According to r2SCAN and r2SCAN+rVV10, Ga<sub>2</sub>Cu<sub>2</sub>Te<sub>3</sub>Se (No. 5) has a high-frequency dielectric constant of 11.2, an ionic dielectric constant of 1.98, a refractive index (RI) of 3.34, a birefringence of 0.071, a sub-gap reflectivity R of 0.291 and an electronic polarizability volume of 37.6 Å³ per formula unit.
According to DFT (r2SCAN), RhIrTi (No. 10) (m/n superlattice, m = 1, n = 1) has a density of 13.18 g/cm³, an average nearest-neighbor distance of 2.661 Å, a lattice constant a of 5.383 Å, a length of lattice vector b of 3.887 Å, a c of 8.544 Å and a β (conventional cell) of 104.8 degrees.
At the DFT (r2SCAN) level, Co<sub>3</sub>PaP (No. 107) shows an absorptive part of the interband relative permittivity at 3 eV of 21 and an absorptive part of the interband relative permittivity at 5 eV of 7.2.
According to DFT (r2SCAN), Pu<sub>3</sub>TlK<sub>2</sub>O<sub>12</sub> (No. 166) has an in-plane electron effective mass m*<sub>ab</sub> of 1.6 m₀.
According to DFT (r2SCAN), a defect pair of aluminum replacing magnesium and a hydrogen interstitial in MgO has an E<sub>bind</sub> (positive if bound) for (Al<sub>Mg</sub>–H<sub>i</sub>)<sup>2+</sup> from Al<sub>Mg</sub><sup>1+</sup> + H<sub>i</sub><sup>1+</sup> of -0.33 eV and an E<sub>bind</sub> (positive if bound) for (Al<sub>Mg</sub>–H<sub>i</sub>)<sup>0</sup> from Al<sub>Mg</sub><sup>1+</sup> + H<sub>i</sub><sup>1-</sup> of 0.71 eV.
According to r2SCAN with HSE06 band edges, fluorine replacing sulfur in arsenopyrite-type FeSbS (remark: further charges may be stable) has a donor level (0/1+) above E<sub>v</sub> of 0.43 eV, a donor level (0/1+) below E<sub>c</sub> of 0.89 eV, an acceptor level (1−/0) above E<sub>v</sub> of 1.09 eV and an acceptor level (1−/0) below E<sub>c</sub> of 0.22 eV.
At the DFT (r2SCAN) level, CrCs<sub>3</sub>O<sub>8</sub> (No. 121) shows a reflectance R at λ = 589 nm of 11.38 %, an index of refraction n for 589 nm light of 2.018, a k at 589 nm of 0.001, an index of refraction n for 193 nm light of 1.640 and a k at 193 nm of 0.191.
At the hybrid DFT (HSE06) level, RbAu (Fm-3m) shows a computed minimum vertical band gap of 2.767 eV.
According to DFT (r2SCAN), K2Pa2O5F2 (I4/mmm) has a conduction-band density-of-states effective mass of 9.8 m₀, a conduction band effective density of states N<sub>c</sub> at room temperature of 7.7e+20 cm⁻³, an energy separation to the next conduction band of 0.05 eV, a m<sub>h</sub>* of 0.98 m₀, a hole density-of-states effective mass of 3.5 m₀ and a 300 K effective density of valence-band states N<sub>V</sub> of 1.6e+20 cm⁻³.
According to r2SCAN+U, CrYF<sub>6</sub> (No. 225) has an electron effective mass m* of 2.20 m₀.
According to DFT (r2SCAN), Al<sub>8</sub>Ir<sub>2</sub>Rh (No. 71) has a volume per atom of 14.9 Å3/atom.
At the DFT (r2SCAN) level, V<sub>2</sub>TiBaO<sub>8</sub> (No. 164) shows a formation energy of -2.98 eV atom⁻¹.
According to r2SCAN+rVV10, NbOF<sub>3</sub> (No. 63) has a shear elastic modulus of 51.3 GPa, a tensile modulus of 125 GPa, a transverse contraction ratio of 0.21, a density of 4.30 g/cm³, a modulus of hydrostatic compression of 40.6 GPa and an elastic anisotropy (universal index) of 6.4.
According to DFT (r2SCAN), tin replacing selenium in zinc-blende BeSe (1 of 27 replaced) (remark: doubtful) has a maximum spin magnetic moment on a single atom of 0.350 μ_B.
According to DFT (r2SCAN), BiY<sub>2</sub>K<sub>3</sub>O<sub>6</sub> (No. 12) has a Bi 6p PDOS per atom integrated over occupied states of 1.4, an occupied Bi 6p band centre relative to the VBM of -3.48 eV, an O 2p PDOS per atom integrated over occupied states of 5.1 and an occupied O 2p band centre relative to the VBM of -1.96 eV.
At the DFT (r2SCAN) level, the (310) Nb<sub>2</sub>TaB<sub>2</sub> surface (No. 127) shows a work function φ of 4.14 eV.